Calculated properties

formula & space group & system & method & result \\
\hline
Sr2YScSe4 & P2/m & - & r2SCAN+rVV10 & C11 115 GPa; C12 31.2 GPa; C13 46.3 GPa; C22 115 GPa; C23 46.9 GPa; C33 107 GPa \\
Al2ZnPt3 & P4/mmm & - & DFT-r2SCAN & shortest Pt–Al bond length 2.61 Å; shortest Pt–Zn bond length 2.74 Å \\
RhGa2 & Pnma & - & DFT-r2SCAN & intraband plasma frequency 4.63 eV; root-mean-square Fermi velocity 8.39 ×10⁵ m/s; ρ_0λ product 19.6 ×10⁻¹⁶ Ω m²; plasma frequency along the direction where it is lowest 3.01 eV; maximum plasma frequency 6.59 eV; ρ_0λ along the best axis 9.67 ×10⁻¹⁶ Ω m² \\
Mn2Bi3 & - & (0001) film, about 9 Å thick, with Cr for the outermost Mn & DFT-PBEsol & theoretical energy band gap 0.0 eV \\